Simulation summary

Calculations on K2CaAu3As3 in P63/mmc with DFT-r2SCAN yield a volume of the unit cell of 466.7 Å³ and a number of atoms in the cell of 18.
With r2SCAN+rVV10, we obtain for β-tin monoselenide in Cmcm a volume of the unit cell of 211.0 Å³ and a number of formula units Z of 4.
Calculations on hexagonal ScNi5 in P6/mmm with DFT-PBEsol yield a volume of the unit cell (6 atoms) of 73.98 Å³.
With revPBE, we obtain for chalcopyrite zinc tin arsenide a volume of the unit cell (16 atoms) of 444.6 Å³.
With r2SCAN+rVV10, we obtain for orthorhombic Mo2Ir in Cmcm a volume of the unit cell (12 atoms) of 180.2 Å³ and a volume per atom of 15.02 Å³.
With rigid-ion Morse (force field), we obtain for rhombohedral magnesium aluminate in R3m a volume of the unit cell (hexagonal axes) of 389.7 Å³, a number of formula units Z of 6 and a volume per atom of 9.279 Å³.
Calculations on orthorhombic Co2Al3V5O20 in Cmcm with r2SCANh yield a volume of the unit cell of 1271 Å³ and a number of formula units Z of 4.
With DFT-PBEsol, we obtain for tetragonal LaTiPt2Zn in I-4m2 a volume of the unit cell (Z = 2) of 193.1 Å³ and a volume per atom of 19.31 Å³.